Ir2BiO7 (Imma); r²SCAN+rVV10; formation enthalpy -0.90 eV atom⁻¹